First-principles data

Zr3Co3GaGe2 [P-62m] by DFT-r2SCAN => unit-cell volume 142.0 Å³, number of atoms in the cell 9
hcp nickel [#194] by vdW-DF-C09 => unit-cell volume 21.06 Å³, number of atoms in the cell 2, volume per atom 10.53 Å³
InGaB2N4 [P-42m] by WC => unit-cell volume 73.85 Å³, number of atoms in the cell 8
NaCuZnS₂ [#11] by HSEsol => unit-cell volume 176.6 Å³, number of atoms in the cell 10
CaSbTe₂F [#129] by rev-vdW-DF2 => unit-cell volume (Z = 2) 269.5 Å³, volume per atom 26.95 Å³
Al4N3P [Cm] by DFT (LDA) => unit-cell volume (Z = 2) 196.3 Å³
RaZn₂As₂ [#139] by DFT-r2SCAN => unit-cell volume (10 atoms) 239.7 Å³, volume per atom 23.97 Å³
Zn3Hg2Se5 [R3m] by Stillinger-Weber (force field) => unit-cell volume (hexagonal axes) 743.0 Å³, number of formula units Z 3
Na₆Pb₃P₄S₁₆ [#160] by DFT-r2SCAN => unit-cell volume (hexagonal axes, 87 atoms) 2041 Å³
MgZnSe₂ [#115] by DFT (LDA) => unit-cell volume 93.57 Å³, number of formula units Z 1
GdZn2 [Imma] by r2SCAN+rVV10 => unit-cell volume (Z = 4) 237.0 Å³
SrCuBi [#194] by DFT-PBEsol => unit-cell volume 160.7 Å³, number of atoms in the cell 6
YLaAl₄ [#216] by DFT-r2SCAN => unit-cell volume 511.5 Å³, number of atoms in the cell 24, volume per atom 21.31 Å³
TiMoCo₂Ge₂ [#122] by r2SCAN+rVV10 => unit-cell volume (Z = 4) 345.1 Å³
W₂MoVTe₈ [#156] by r2SCAN+rVV10 => unit-cell volume 311.0 Å³, number of atoms in the cell 12
ScPt₂Cu [#139] by DFT-r2SCAN => unit-cell volume 121.9 Å³, number of formula units Z 2
KEr₂Cu₃Se₅ [#63] by DFT-r2SCAN => unit-cell volume 978.6 Å³, number of formula units Z 4
FeCo₂NiB₂ [#8] by PET-OMat-S (machine-learned potential) => unit-cell volume 105.2 Å³, number of formula units Z 2
zinc hexafluorostannate [#6] by PBE+D3(BJ) => unit-cell volume 106.5 Å³, number of formula units Z 1
Sn5GeSi4C2 [Cm] by PET-MAD-S 1.6 (machine-learned potential) => unit-cell volume 524.0 Å³, number of formula units Z 2
Sc₂NbPt₆Ni₃ [#12] by DFT-r2SCAN => unit-cell volume (24 atoms) 351.2 Å³
MnPtPd2Fe4 [Pmmm] by MACE-MPA-0 (machine-learned potential) => unit-cell volume (8 atoms) 109.5 Å³, volume per atom 13.69 Å³
MnS2 [P-3m1] by rVV10 => unit-cell volume (3 atoms) 54.29 Å³, volume per atom 18.10 Å³
Mo3Fe2GaN [Fd-3m] by DFT-r2SCAN => unit-cell volume (112 atoms) 1400 Å³
Li₇O₂F₃ [#139] by r2SCAN+rVV10 => unit-cell volume 231.1 Å³, number of atoms in the cell 24, volume per atom 9.630 Å³
MgAsF₅ [#71] by AM05 => unit-cell volume (Z = 2) 185.5 Å³
MgVF₅ [#15] by MACE-MPA-0 (machine-learned potential) => unit-cell volume (28 atoms) 353.2 Å³
PdCuAl₂ [#164] by AM05 => unit-cell volume (Z = 1) 62.51 Å³
wurtzite indium antimonide by PBE+D3(BJ) => unit-cell volume 140.2 Å³, number of formula units Z 2
LiBaN [#131] by DFT-r2SCAN => unit-cell volume (6 atoms) 123.3 Å³, volume per atom 20.55 Å³
Mg₄Se₃Te [#8] by DFT-PBEsol => unit-cell volume 444.7 Å³, number of formula units Z 2
Zr₃AlN [#63] by MACE-MPA-0 (machine-learned potential) => unit-cell volume (20 atoms) 346.1 Å³, volume per atom 17.30 Å³